compound; symmetry; system; functional; remark; result
baddeleyite-type hafnium oxide; -; S_O–F_O center; DFT-r2SCAN; a level of F_O–S_O may be missing; "pair binding energy ((F_O–S_O) (q = +3) formed from F_O (q = +1) + S_O (q = +2), > 0 is attractive) -0.11 eV; pair binding energy ((F_O–S_O) (q = +1) formed from F_O (q = +1) + S_O (q = 0), > 0 is attractive) 0.29 eV"
KB3S5; P1, triclinic; -; DD-r2SCANH; -; calculated bandgap energy 4.5 eV